LiTi$_{2}$O$_{4}$ spinel was studied in DFT-r2SCAN (remark: the magnetic order is undecided), where its magnetic moment equals 0.58 μB per formula unit. Cs$_{2}$Si$_{2}$Te$_{2}$Se$_{3}$ (space group P2$_{1}$3, No. 198) was studied in r²SCAN+rVV10, where its magnetic moment equals 0.00 μB/formula unit. Within DFT-PBE, LaPdAuSnGe (space group P4/nmm, No. 129) is found to have a total magnetic moment of 0.00 μB/formula unit. Within mBEEF, MnPtFe$_{4}$ (space group Cmmm, No. 65) (remark: another spin order may be lower) is found to have a net magnetic moment of 15.30 μB per formula unit. pyrochlore Y$_{2}$Pt$_{2}$O$_{7}$ was studied in r²SCAN+rVV10, where its net moment per formula unit equals 0.00 μB. Within DFT-r2SCAN, La$_{3}$Bi$_{2}$Se (space group Immm, No. 71) is found to have a magnetic moment of 0.00 μB/formula unit. MgPdBi$_{2}$ (space group Pm, No. 6) was studied in r²SCAN+rVV10, where its total magnetic moment per formula unit equals 0.00 μB. Within r²SCAN+rVV10, RbMnZrSe$_{3}$ (space group Cmcm, No. 63) is found to have a total spin moment per formula unit of 4.00 μB. Within DFT-r2SCAN, CuF$_{3}$ (space group Im$\bar{3}$, No. 204) is found to have a magnetic moment of 0.00 μB/formula unit. VAl$_{2}$Ge (space group I4/mmm, No. 139) was studied in DFT-r2SCAN, where its magnetic moment equals 0.00 μB/formula unit. orthorhombic CsZn2AlTe4 (space group Ima2, #46) was studied in HSEsol, where its net magnetic moment equals 0.00 μB/formula unit. Within DFT-r2SCAN, BaRuTeO$_{6}$ (space group P312, No. 149) (remark: the magnetic order is undecided) is found to have a total magnetic moment of 0.00 μB/formula unit. CoInSn$_{2}$ (space group Cm, No. 8) was studied in DFT-r2SCAN, where its net magnetic moment equals 0.00 μB per formula unit. Within r²SCAN+rVV10, Mg$_{3}$O$_{2}$S (space group P3, No. 143) is found to have a magnetic moment of 0.00 μB per formula unit. Ca3CoC4 (space group C2/m) was studied in DFT-r2SCAN, where its magnetic moment per formula unit equals 0.00 μB. Within DFT-r2SCAN, BaIr$_{2}$O$_{5}$ (space group C2/m, No. 12) (remark: the magnetic order is undecided) is found to have a total spin moment per formula unit of 0.18 μB. Within HSEsol, Ni$_{5}$Al (space group Pmmn, No. 59) (remark: another spin order may be lower) is found to have a net moment per formula unit of 3.03 μB. Within r²SCAN+U, FeCrO4 (space group Pc) is found to have a magnetic moment of 0.00 μB per formula unit. TbCuAsH (space group P4/nmm, No. 129) was studied in DFT-r2SCAN (remark: 4f moments left out), where its net magnetic moment per f.u. equals 0.00 Bohr magnetons. NaMnO$_{2}$ (space group P4/mmm, No. 123) was studied in r²SCAN+U, where its net magnetic moment equals 0.00 μB per formula unit. Within r²SCAN+rVV10, Cs3AgGe4 (space group Pmmn) is found to have a magnetic moment of 0.00 μB/formula unit. Within DFT-r2SCAN, ErAlSi2 (space group P-3m1) (remark: another spin order may be lower) is found to have a total magnetic moment per formula unit of 2.84 μB. Within DFT-r2SCAN, Pr2Zr2O5S2 (space group I4/mmm) (remark: another spin order may be lower) is found to have a net magnetic moment of 4.00 μB/formula unit. Within r²SCAN+U, Tl$_{2}$NiFeF$_{6}$ (space group I4/mmm, No. 139) is found to have a net magnetic moment per f.u. of 2.0 Bohr magnetons.